Calculated properties

chalcopyrite MgGeAs2 was studied in PET-MAD-S 1.6 (machine-learned potential), where its minimum optical phonon frequency ω_min at the Γ point (imaginary modes negative) equals 79.20 cm-1.